Calculated properties

1. CuGe2As3 (space group Cc): vdW-DF-cx unit cell volume (24 atoms) 527.5 Å³
2. Nb8V (space group I4/mmm): GFN1-xTB (tight binding) unit cell volume 321.1 Å³, number of atoms in the cell 18
3. RuCo2NiSi8 (space group Cm): DFT-PBE unit cell volume (24 atoms) 324.1 Å³, volume per atom 13.50 Å³
4. TiWSSe3 (space group P3m1): GFN1-xTB (tight binding) (remark: doubtful: it relaxed to a cell whose proportions differ from the given one's by over 8%) unit cell volume (6 atoms) 109.6 Å³